At the r2SCAN level, KBrF6 (potassium hexafluorobromate(V)) (space group R-3m) shows a volume of the unit cell (hexagonal axes) of 357.3 Å³ and a number of atoms in the cell of 24.
According to PBEsol, Rh2CdSn (space group Fm-3m) has a volume of the unit cell of 257.8 Å³, a number of atoms in the cell of 16 and a volume per atom of 16.11 Å³.